Calculated properties

Ga8P4As3Sb (P3m1) was studied in r²SCAN (remark: doubtful: the k-mesh, or the interpolation on it, may be too coarse), where its distance from antimony to the closest atom in its first coordination shell equals 2.531 Å and its maximum distance from Sb to its first-shell neighbors equals 2.641 Å.